- Pt2CdSn in P-6m2: GGA-PBE cell volume V (Z = 1) 83.37 Å³
- tetragonal Th2Au in I4/mcm: r²SCAN cell volume V (Z = 4) 335.6 Å³
- monoclinic Y3Pt4Al7 in C2/m: r²SCAN cell volume V (Z = 2) 509.6 Å³
- hexagonal Sc3AlN in P6_3/mmc: HSE cell volume V 177.4 Å³, number of formula units Z 2
- NaCdP in F-43m: r²SCAN cell volume V (12 atoms) 258.6 Å³, volume per atom 21.55 Å³
- monoclinic SrTh4V6O24 in C2: r2SCAN+U cell volume V 940.1 Å³, number of atoms in the cell 70
- hexagonal Ti6Ge in P-6m2: r²SCAN cell volume V 1040 Å³, number of atoms in the cell 63
- tetragonal LaIrSi3 in I4mm: PET-OMAD-S (machine-learned potential) cell volume V (10 atoms) 176.7 Å³
- monoclinic LaYIrO5 in C2/m: r²SCAN cell volume V 447.4 Å³, number of formula units Z 4, volume per atom 13.98 Å³
- orthorhombic Mg2Sc2Ni in Fmmm: GGA-PBEsol (remark: doubtful: the k-mesh, or the interpolation on it, may be too coarse) cell volume V 396.9 Å³, number of atoms in the cell 20, volume per atom 19.84 Å³
- tetragonal Na2BeSi5 in I-42d: r²SCAN cell volume V (Z = 4) 574.4 Å³
- monoclinic Y2Mn3P4 in P2_1/m: r2SCAN+rVV10 cell volume V (18 atoms) 362.9 Å³, volume per atom 20.16 Å³
- monoclinic TiNi3 in P2_1/m: r²SCAN cell volume V (16 atoms) 183.8 Å³
- trigonal Ga2AlAsSb2 in P3m1: TM (remark: doubtful: the cell isn't fully relaxed) cell volume V (6 atoms) 159.3 Å³
- tetragonal Pb3SnSe4 in I-42m: GGA-PBEsol cell volume V (16 atoms) 474.6 Å³, volume per atom 29.66 Å³
- SrFe2P4O14 in P-1: MACE-MPA-0 (machine-learned potential) (remark: not the ground state) cell volume V (Z = 1) 270.7 Å³